r²SCAN gives Cs2Ca2H2Cl3F (Fmmm) a unit cell volume (40 atoms) of 1018 Å³ and a volume per atom of 25.46 Å³.
GGA-PBEsol gives BeZn3Se4 (P-43m) a unit cell volume (8 atoms) of 167.1 Å³ and a volume per atom of 20.89 Å³.
r2SCAN+rVV10 gives Bi2Sn2Te5 (P-3m1) a unit cell volume of 305.1 Å³ and a number of atoms in the cell of 9.
PET-OMAD-S (machine-learned potential) gives Nb3CAs (Cmcm) a unit cell volume (20 atoms) of 291.0 Å³.
GGA-PBE gives Ti2TaNbCo8 (P3m1) a unit cell volume of 150.2 Å³ and a number of formula units Z of 1.
r2SCAN+U gives Fe2O(PO4) (Pnma) a unit cell volume (Z = 4) of 358.4 Å³.
r²SCAN predicts that SrMg2Sb2 (I4/mmm) has a unit cell volume (Z = 2) of 294.5 Å³.
PET-OMat-S+D3(BJ) (machine-learned potential) gives K2Na2H4SeS3 (Cm) a unit cell volume of 480.2 Å³ and a number of atoms in the cell of 24.
EAM (force field) predicts that vanadium (Fd-3m) has a unit cell volume of 345.2 Å³ and a number of atoms in the cell of 24.
r²SCAN gives Zr3TiO (Pm-3m) a unit cell volume of 89.70 Å³, a number of formula units Z of 1 and a volume per atom of 17.94 Å³.
HSE06 gives Ti3V3C4 (P3m1) a unit cell volume of 112.1 Å³ and a number of atoms in the cell of 10.
r²SCAN predicts that Ag2FeGeSe4 (Pmn2_1) has a unit cell volume of 396.3 Å³ and a number of atoms in the cell of 16.